Simulation summary

According to r²SCAN, orthorhombic BaS3V (Cmc2_1) has a site-averaged V spin moment (incl. induced contributions) of 1 μ_B. According to r²SCAN+D3(BJ), Nb2GeSe2 (R-3m) (-2.4% uniaxial strain along [1-100]) has a strain energy Es of 3.763 meV/atom and a uniaxial stress σ (positive in tension) of -2.591 GPa. At the r²SCAN+rVV10 level, InNbO4(010) covered by TiSi2(010) [Cmcm] (remark: this method failed a lab check: work of separation) shows a work of separation of 2.63 J/m². At the r²SCAN+rVV10 level, hexagonal Na3Sb (P6_3/mmc) shows a VB1–VB2 splitting of 0.00 eV. At the HSE level, tetragonal As2CoSrV (I-4m2) shows a calculated band-gap energy of 0.00 eV. According to r²SCAN, Cr4Al13Ge4 (F-43m) has a magnetic moment on the chromium atom of 0.65 μ_B. At the r²SCAN level, trigonal NOTi6 (P-31c) shows a K0 of 165 GPa. According to r²SCAN + SOC, orthorhombic CoO4Sr2 (Cmce) has a magnetocrystalline anisotropy K of 0.0043 MJ/m³, a magnetic anisotropy energy (MAE) of 0.0025 meV per magnetic atom and a spin-only magnetisation of 0.38 T.